{"compound": "K2NaVO8", "space_group": "I-42m", "method": "HSE06", "calculated band gap [eV]": 3.03}
{"compound": "BaLa2CrO5", "space_group": "Immm", "method": "r2SCAN+U shifted to the HSE06 gap", "static index of refraction (electronic only)": 2.12, "high-frequency relative permittivity": 4.47, "RI at 589 nm": 2.12, "double refraction at long wavelengths": 0.055, "birefringence at 589 nm": 0.067, "threshold energy for direct absorption of 1 per micrometer [eV]": 1.45}
{"compound": "PdSbAs", "space_group": "Pmn21", "method": "optB88-vdW", "remark": "without LO-TO splitting", "highest optical phonon frequency at Γ [cm⁻¹]": 211}
{"compound": "Na3Cd2PdO6", "space_group": "C2/m", "method": "r2SCAN", "free-carrier plasma frequency [eV]": 1.24, "Fermi velocity v_F (rms) [×10⁵ m/s]": 1.09, "ρλ [×10⁻¹⁶ Ω m²]": 37.2, "min. plasma freq. [eV]": 0.97, "maximum plasma frequency [eV]": 1.41, "ρ_0λ along the best axis [×10⁻¹⁶ Ω m²]": 29.0}
{"compound": "BaPbGeO4", "space_group": "P212121", "method": "r2SCAN", "elastic modulus c44 [GPa]": 33.4, "elastic modulus c55 [GPa]": 33.5, "elastic modulus c66 [GPa]": 29.8}
{"compound": "Sm3Tb5N8", "space_group": "R-3m", "method": "r2SCAN", "remark": "4f levels left out", "hull distance [meV atom⁻¹]": 7, "density ρ [g/cm^3]": 9.16}
{"compound": "F-43m BP(110) on C2/m As2Te3(201)", "method": "r2SCAN+rVV10", "W_sep [J m⁻²]": 0.342, "shortest film–substrate distance [Å]": 2.33, "interface dipole barrier [eV]": 0.617}
{"compound": "Nb3AlN2", "space_group": "P63/mmc", "system": "-3% biaxial strain in the (0001) plane", "method": "HISS", "atomic volume [Å³/atom]": 12.6}